Computed values

ReNb2ZrS8 in P3m1, trigonal (+1.6% (0001) biaxial strain) was studied in rVV10, where its frequency of the lowest Γ-point optical mode (negative values denote imaginary frequencies) equals 14.20 cm⁻¹.